Calculated properties

We ran r2SCAN on rhombohedral Ca2MgN6C6O6 (space group R-3) and found that its cell volume V (hexagonal axes, 63 atoms) is 632.2 Å³ and its volume per atom is 10.04 Å³. When zeta′-Ag2Ga is calculated with LDA, the cell volume V (9 atoms) is 141.0 Å³. When anhydrite-type NaClO4 is calculated with HSE06, the cell volume V is 333.1 Å³, the number of formula units Z is 4 and the volume per atom is 13.88 Å³. When monoclinic Cs3RbTe4 (space group Pm) is calculated with PBEsol, the cell volume V is 332.2 Å³, the number of formula units Z is 1 and the volume per atom is 41.53 Å³. When orthorhombic BaSrZr2O6 (space group Pmm2) is calculated with SevenNet-0 (machine-learned potential), the cell volume V is 151.3 Å³, the number of atoms in the cell is 10 and the volume per atom is 15.13 Å³. We ran r2SCAN on tetragonal Mg2LaNbO6 (space group I4/m) and found that its cell volume V is 277.3 Å³ and its number of atoms in the cell is 20. We ran rVV10 on monoclinic GeH2Cl2 (space group C2/m) and found that its cell volume V (10 atoms) is 208.0 Å³. We ran MACE-MPA-0 (machine-learned potential) on orthorhombic Hf2TaVGe2 (space group Immm) and found that its cell volume V (12 atoms) is 208.2 Å³. We ran r2SCAN+rVV10 on CoRh2Se4 (space group C2/m) and found that its cell volume V (14 atoms) is 255.8 Å³. We ran r2SCAN+rVV10 on monoclinic SbS2 (space group C2/m) and found that its cell volume V (Z = 8) is 575.0 Å³. We ran r2SCAN on monoclinic Ba2SiSeS4 (space group Cm) and found that its cell volume V is 448.8 Å³ and its number of atoms in the cell is 16. We ran r2SCAN on tetragonal BaCuTeF (space group P4/nmm) and found that its cell volume V (8 atoms) is 184.1 Å³. When rhombohedral Pb2TeS (space group R-3m) is calculated with PBE, the cell volume V (hexagonal axes, 12 atoms) is 372.0 Å³. We ran r2SCAN on hexagonal Zn3RuO5 (space group P63/mmc) and found that its cell volume V (18 atoms) is 206.1 Å³. When Mg2ZnAl (space group Pmmm) is calculated with r2SCAN, the cell volume V (4 atoms) is 72.76 Å³. When rhombohedral CuBe4N3 (space group R-3m) is calculated with r2SCAN, the cell volume V (hexagonal axes) is 184.6 Å³, the number of atoms in the cell is 24 and the volume per atom is 7.690 Å³. We ran r2SCAN on Lu3Pd2Al4 (space group P-62m) and found that its cell volume V is 173.8 Å³ and its number of atoms in the cell is 9. We ran PBE on Si2GeSn (space group R3m) and found that its cell volume V (hexagonal axes) is 299.5 Å³, its number of atoms in the cell is 12 and its volume per atom is 24.96 Å³. We ran rev-vdW-DF2 on cubic InN and found that its cell volume V is 125.8 Å³ and its number of formula units Z is 4. When monoclinic Ti2RuSi2 (space group C2/m) is calculated with optB88-vdW, the cell volume V (10 atoms) is 149.2 Å³. We ran r2SCAN+U on CaCoTeO6 (space group C2) and found that its cell volume V is 220.0 Å³ and its number of atoms in the cell is 18. When tetragonal SrPdAuAsSb (space group P4/nmm) is calculated with optB88-vdW, the cell volume V (10 atoms) is 234.7 Å³. We ran AM05 on NaPb3 (space group Pm-3m) and found that its cell volume V is 117.1 Å³, its number of formula units Z is 1 and its volume per atom is 29.28 Å³. We ran r2SCAN on beta-cristobalite SiO2 (space group I-42d) and found that its cell volume V is 180.4 Å³ and its number of atoms in the cell is 12. We ran r2SCAN on GaB4N4P (space group R3m) and found that its cell volume V (hexagonal axes) is 243.2 Å³ and its number of formula units Z is 3. When tetragonal SrNi2As2 (space group I4/mmm) is calculated with PBEsol, the cell volume V (10 atoms) is 172.2 Å³. We ran HSE06+D3 on orthorhombic Si2H6O2S (space group Cmcm) (remark: doubtful: two programs disagree under rVV10) and found that its cell volume V is 609.4 Å³, its number of atoms in the cell is 44 and its volume per atom is 13.85 Å³. When trigonal Ba2AuN (space group P-3m1) is calculated with r2SCAN+rVV10, the cell volume V is 109.2 Å³, the number of formula units Z is 1 and the volume per atom is 27.31 Å³. When monoclinic Al5N2PAs2 (space group Cm) is calculated with PET-OMat-S (machine-learned potential), the cell volume V (Z = 2) is 334.6 Å³. When hexagonal SrAu5 (space group P6/mmm) is calculated with PBE, the cell volume V is 131.3 Å³ and the number of formula units Z is 1. When tetragonal VCoPd5Te2 (space group I4mm) is calculated with r2SCAN, the cell volume V (18 atoms) is 319.5 Å³ and the volume per atom is 17.75 Å³. We ran LDA on monoclinic Hg3S2Se (space group C2) and found that its cell volume V is 252.0 Å³, its number of atoms in the cell is 12 and its volume per atom is 21.00 Å³.